DFT results

## Cu2O(SO4) (Fddd)
r2SCAN meta-GGA results
unit cell volume: 711.0 Å³
number of atoms in the cell: 64

## In₃B₂As₅ (Imm2, #44)
PET-OMat-S+D3(BJ) (machine-learned potential) results
unit cell volume (Z = 2): 430.7 Å³
volume per atom: 21.54 Å³

## Sr₆Bi₂PSe (P2₁/c, #14)
r2SCAN+rVV10 results
unit cell volume: 738.4 Å³
number of atoms in the cell: 20

## RuRh₃Al₄ (P4/mmm, #123)
r2SCAN meta-GGA results
unit cell volume (Z = 1): 105.4 Å³